First-principles data

ε-GaSe(0001) on top of NaNO3(0001) by r2SCAN+rVV10 => W_sep 0.142 J m-2, shortest nearest-neighbour distance across the interface 3.24 Å, dipole potential step across the interface 0.155 eV